r2SCAN+rVV10 gives P63/mmc LiNbO2(0001) on R-3c AlF3(10-11) a work of interfacial separation of 0.49 J/m^2, a d_min (film–substrate) of 1.91 Å and an interface dipole of -3.06 eV.
r2SCAN+rVV10 gives the ZrH₂(101)/BaPdS₂(010) interface (remark: this method failed a lab check: work of separation) a work of interfacial separation of 1.07 J/m^2.
r2SCAN+rVV10 gives the Hf₃Al₃C₅(0001)/Ta₂O₅(100) interface (remark: this method failed a lab check: work of separation) a work of interfacial separation of 2.21 J/m^2.
r2SCAN+rVV10 gives the AlInN₂(110) [wurtzite (10-10)]/Rb₂P₃(111) interface a work of interfacial separation of 0.75 J/m^2, a d_min (film–substrate) of 1.73 Å and an interface dipole of 1.72 eV.
r2SCAN+rVV10 predicts that the OsSb₂(110)/AlSb(110) interface has a work of interfacial separation of 0.77 J/m^2, a d_min (film–substrate) of 2.73 Å and an interface dipole of -0.20 eV.
r2SCAN+rVV10 gives Pnna BiNbO4(110) on C2/c BiVO4(11-1), fit 2 a work of interfacial separation of 0.714 J/m^2, a d_min (film–substrate) of 2.17 Å and an interface dipole of 0.431 eV.
r2SCAN+rVV10 predicts that an Ag(001)/anti-rutile-type Ti₂N(110) stack has a work of separation (WoS) of 2.54 J/m^2, a Wad (capped at 2γ_metal) of 2.54 J/m^2, a θc of 17 degrees and a film–substrate separation of 1.70 Å.
r2SCAN+rVV10 predicts that R-3m PdCoO2(01-12) on F-43m GaN(110) (remark: this method failed a lab check: work of separation) has a work of interfacial separation of 1.69 J/m^2.
r2SCAN+rVV10 gives the RhSi(110)/Sc₅Si₃(101̄0) interface a work of interfacial separation of 3.28 J/m^2, a d_min (film–substrate) of 2.44 Å and a work function of RhSi minus that of Sc₅Si₃ of 1.96 eV.
r2SCAN+rVV10 predicts that the PdTe₂(0001)/Au(111) interface, lattice match 2 has a work of interfacial separation of 1.24 J/m^2, a d_min (film–substrate) of 2.71 Å and a work function of PdTe₂ minus that of Au of -0.353 eV.
r2SCAN+rVV10 predicts that the Ir₃Ge₇(100)/Cu₂CdGeTe₄(001) interface (remark: this method failed a lab check: work of separation) has a work of interfacial separation of 1.06 J/m^2.
r2SCAN+rVV10 gives the ε-GaSe(0001)/WSe₂(0001) interface a work of interfacial separation of 0.256 J/m^2, a d_min (film–substrate) of 3.65 Å and an interface dipole of -0.00576 eV.
r2SCAN+rVV10 gives the Ta(110)/Sb₂TeSe₂(0001) interface, lattice match 2 (remark: this method failed a lab check: work of separation) a work of interfacial separation of 2.26 J/m^2.
r2SCAN+rVV10 gives the HoTe(100)/Y₃Al₅O₁₂(100) interface (remark: this method failed a lab check: work of separation) a work of interfacial separation of 1.15 J/m^2.
r2SCAN+rVV10 gives the LaPd₃(100)/monoclinic MoTe₂(001) interface a work of interfacial separation of 1.46 J/m^2, a d_min (film–substrate) of 2.57 Å and a work function of LaPd₃ minus that of MoTe₂ of 0.0368 eV.
r2SCAN+rVV10 predicts that the Pb₂OClF(010)/AlInP₂(112) [zincblende (110)] interface, lattice match 4 has a work of interfacial separation of 0.604 J/m^2, a d_min (film–substrate) of 2.27 Å and an interface dipole of -0.466 eV.
r2SCAN+rVV10 gives the Lu₂O₃(100)/BaSe₃(001) interface a work of interfacial separation of 0.82 J/m^2, a d_min (film–substrate) of 2.48 Å and an interface dipole of -0.34 eV.
r2SCAN+rVV10 gives the TaIr₃(100)/NiB(110) interface a work of interfacial separation of 4.51 J/m^2, a d_min (film–substrate) of 2.14 Å and a work function of TaIr₃ minus that of NiB of 0.16 eV.
r2SCAN+rVV10 predicts that the MnPt(110)/Fe₄N(110) interface has a work of interfacial separation of 3.41 J/m^2, a d_min (film–substrate) of 2.39 Å and a work function of MnPt minus that of Fe₄N of 0.511 eV.
r2SCAN+rVV10 predicts that the CaZn₂As₂(0001)/hexagonal MoS₂(0001) interface has a work of interfacial separation of 0.38 J/m^2, a d_min (film–substrate) of 2.76 Å and an interface dipole of 0.05 eV.
r2SCAN+rVV10 predicts that the Nd₂O₂S(0001)/SrO₂(001) interface has a work of interfacial separation of 0.87 J/m^2, a d_min (film–substrate) of 2.53 Å and an interface dipole of 0.39 eV.
r2SCAN+rVV10 predicts that the PbZrO₃(100)/monoclinic HfO₂(111) interface has a work of interfacial separation of 1.05 J/m^2, a d_min (film–substrate) of 2.07 Å and an interface dipole of -0.20 eV.
r2SCAN+rVV10 gives the Ti₅Si₃(0001)/Pt₂Ge(101̄0) interface a work of interfacial separation of 4.87 J/m^2, a d_min (film–substrate) of 2.38 Å and a work function of Ti₅Si₃ minus that of Pt₂Ge of -2.24 eV.
r2SCAN+rVV10 predicts that the MnTiO₃(011̄2)/hexagonal GaN(112̄0) interface has a work of interfacial separation of 2.55 J/m^2, a d_min (film–substrate) of 1.89 Å and an interface dipole of -0.481 eV.